With DFT-r2SCAN, we obtain for CaLa2C (space group P-3m1) a single-crystal elastic constant C11 of 63.5 GPa, a single-crystal elastic constant C12 of 30.2 GPa, a single-crystal elastic constant C13 of 12.5 GPa, a single-crystal elastic constant C33 of 58.0 GPa, a single-crystal elastic constant C44 of 4.3 GPa and a single-crystal elastic constant C14 of -1.4 GPa.